DFT results

MgCo4In [F-43m, no. 216]; r²SCAN + spin-orbit coupling; orbital moments (spins along a, Co) 0.084 μB
CoIr2Zn [R3m, no. 160]; r²SCAN + spin-orbit coupling; orbital moments (spins along c, Co) 0.106 μB